orthorhombic Cu3Si (space group Pmmm, #47) / r2SCAN / volume-normalised absorption cross-section of a small spherical particle in water over 400–700 nm 17 μm²/μm³ / volume-normalised absorption cross-section of a small spherical particle in water over 700–1350 nm 3.1 μm²/μm³
K4AuBr2Cl (space group P2/m) / LDA (remark: doubtful) / harmonic mean of the directional hole effective masses 1.691 mₑ
Fe2PdBr6Cl2 (space group P-3) / r²SCAN+U+rVV10 / DOS effective mass md* of the conduction band 3.8 mₑ / effective conduction band density of states (300 K) 1.9e+20 per cm³ / energy distance to the next-lowest conduction band with the same spin orientation 0.05 eV / energy separation to the opposite-spin conduction band minimum 0.40 eV / hole mass 3.7 mₑ / m*_DOS,h 4.8 mₑ
trigonal CaGeSr (space group P31m, #157), La substitutional on Sr (La_Sr), 1 in 9 / r²SCAN+rVV10 / substitution energy E_sub 0.24 eV
orthorhombic Co4Cu3Ni3Pt2 (space group Pmm2, #25), 1 + 1 superlattice / PBEsol / Cu–neighbour distance averaged over the 12 closest atoms 2.539 Å
orthorhombic Pd3SbSr (space group Imma, #74) / r2SCAN / color coordinate L* 76 / CIELAB a* (+ red, − green) 2 / b* 1 / C*ab 2
tetragonal CdK2MgSb2 (space group P-4m2, #115) / r²SCAN+rVV10 / C11 61.3 GPa / C12 9.1 GPa / C13 15.6 GPa / C33 42.3 GPa / C44 11.3 GPa / C66 19.3 GPa
K4UO5 (space group P-1) / r²SCAN shifted to the HSE06 gap / n (λ = 589 nm, E at 34° to a) 1.76 / refractive index at 589 nm at 27° to the c axis 1.81 / index of refraction at 43° to the b-axis for a wavelength of 589 nm 1.82